compound  symmetry  method  remark  result
Mn(BF4)F2  P21  r2SCAN+U+rVV10  -  conventional cell volume 183.0 Å³; number of atoms in the cell 16
C6H8I4Hg2N2  P-1  PET-MAD-S 1.6+D3(BJ) (machine-learned potential)  -  volume of the unit cell 390.2 Å³; number of formula units Z 1
Cd5Se4Te  #160  vdW-DF3-opt1  -  cell volume V (hexagonal axes) 891.5 Å³; number of atoms in the cell 30; volume per atom 29.72 Å³
Mo5P6  #187  r2SCAN meta-GGA  -  conventional cell volume (Z = 1) 163.8 Å³; volume per atom 14.89 Å³
Ga3AlAs2Sb2  #25  r2SCAN meta-GGA  -  conventional cell volume 206.5 Å³; number of atoms in the cell 8; volume per atom 25.81 Å³
SnGeSi  Imm2  r2SCAN meta-GGA  -  unit-cell volume (12 atoms) 304.5 Å³; volume per atom 25.37 Å³
PbDyCuSe3  Pnma  r2SCAN meta-GGA  -  unit-cell volume 582.2 Å³; number of formula units Z 4
KAgBr2  #164  CHGNet 0.3.0 (machine-learned potential)  -  unit-cell volume (Z = 1) 120.6 Å³; volume per atom 30.14 Å³
B1 TaC  -  DFT (PBEsol)  -  cell volume (Z = 4) 87.52 Å³
MoWO5  Amm2  PET-OMat-S (machine-learned potential)  -  unit cell volume 197.2 Å³; number of atoms in the cell 14
InTeS  #14  revTPSS  -  unit cell volume (Z = 4) 329.2 Å³
K2Zn(CO3)2  R-3m  r2SCAN meta-GGA  -  unit cell volume (hexagonal axes) 396.3 Å³; number of atoms in the cell 33
SrZrPd2Bi2  #160  DFT (PBEsol)  -  cell volume (hexagonal axes) 446.7 Å³; number of atoms in the cell 18
SeO3  Ama2  r2SCAN+D3(BJ)  -  unit cell volume 228.6 Å³; number of atoms in the cell 16; volume per atom 14.29 Å³
CoMn  #123  DFT (PBEsol)  doubtful: it relaxed to a cell whose proportions differ from the given one's by over 8%  conventional cell volume (Z = 1) 20.48 Å³
LuGa3O6  #15  r2SCAN+rVV10  -  unit cell volume (40 atoms) 451.6 Å³